Simulation summary

When ω-Mo is calculated with DFT-PBEsol, the cell volume V is 46.85 Å³, the number of atoms in the cell is 3 and the volume per atom is 15.62 Å³.

We ran DFT (LDA) on KTlInBr3 (space group Imm2) and found that its unit cell volume is 396.3 Å³ and its number of formula units Z is 2.